{"compound": "tetragonal Al2AsP", "space_group": "P-4m2, #115", "method": "rSCAN", "volume of the unit cell [Å³]": 86.56, "number of atoms in the cell": 4}
{"compound": "CuIn2AsS2", "space_group": "I-4m2", "method": "r²SCAN+rVV10", "volume of the unit cell [Å³]": 278.9, "number of formula units Z": 2, "volume per atom [Å³]": 23.24}